Simulation summary

Formula  Symmetry  Theory  Shear modulus G [GPa]  Elastic modulus (E) [GPa]  Poisson's ratio σ  D_calc [g/cc]  Hydrostatic bulk modulus [GPa]  Elastic anisotropy index Aᵁ
tetragonal Pr2Pd2Cd  P4/mbm  r²SCAN  27.4  73.5  0.34  8.37  77.2  0.44